[HSE06+D3] As4Te5 [P21/m]: volume of the unit cell (Z = 2) = 601.0 Å³, volume per atom = 33.39 Å³
[r²SCAN] AgPSe [#62]: volume of the unit cell (Z = 4) = 273.7 Å³
[LAK] rutile-type manganese(II) fluoride: volume of the unit cell = 78.90 Å³, number of formula units Z = 2, volume per atom = 13.15 Å³
[r²SCAN] Mg2ScNbO6 [R3]: volume of the unit cell (hexagonal axes, 30 atoms) = 328.2 Å³
[PET-OMat-S (machine-learned potential)] cadmium [#225]: volume of the unit cell = 90.66 Å³, number of atoms in the cell = 4
[r²SCAN] Ge15Mg21Sr5 [#83]: volume of the unit cell = 924.1 Å³, number of formula units Z = 1
[PET-OMat-S (machine-learned potential)] GeSiTi2 [#187]: volume of the unit cell = 70.35 Å³, number of formula units Z = 1, volume per atom = 17.59 Å³
[PBEsol] titanium dioxide (anatase): volume of the unit cell = 136.7 Å³, number of atoms in the cell = 12
[r²SCAN] Hg3SSeTe [P3m1]: volume of the unit cell (12 atoms) = 364.7 Å³
[HSE06] BaPd2Sn2 [#12]: volume of the unit cell = 253.1 Å³, number of formula units Z = 2
[MACE-MPA-0 (machine-learned potential)] tantalum pentoxide [#55]: volume of the unit cell (Z = 2) = 243.2 Å³
[PBEsol] chalcopyrite-type zinc tin phosphide: volume of the unit cell = 356.3 Å³, number of formula units Z = 4
[r²SCAN] CdNa2O2 [#19]: volume of the unit cell = 282.8 Å³, number of atoms in the cell = 20
[PBE] Ta2VC3 [Immm]: volume of the unit cell (Z = 2) = 126.8 Å³
[SevenNet-0 (machine-learned potential)] Li2NbAsO6 [R3]: volume of the unit cell (hexagonal axes, Z = 3) = 326.9 Å³
[PBEsol] AlInS3 [#161]: volume of the unit cell (hexagonal axes) = 577.4 Å³, number of formula units Z = 6, volume per atom = 19.25 Å³
[r²SCAN] Ge2Pd2Y [#139]: volume of the unit cell = 182.2 Å³, number of atoms in the cell = 10
[PBEsol] AlBeGaO4 [#62]: volume of the unit cell (Z = 4) = 241.6 Å³
[SCAN] Cd7MgSi4 [#215]: volume of the unit cell = 258.0 Å³, number of formula units Z = 1
[r2SCAN+rVV10] ordered Zr0.5Ti0.5Te2 [#10]: volume of the unit cell (6 atoms) = 174.0 Å³
[r2SCAN+rVV10] K2Mg2O7Si2 [#162]: volume of the unit cell (Z = 1) = 145.9 Å³
[TPSS] Ca2HgPb [#225]: volume of the unit cell = 459.2 Å³, number of atoms in the cell = 16
[GFN1-xTB (tight binding)] rock-salt VC [Fm-3m]: volume of the unit cell (8 atoms) = 70.21 Å³
[Tersoff (force field)] ordered Ge0.625Si0.375 [#25]: volume of the unit cell (8 atoms) = 172.8 Å³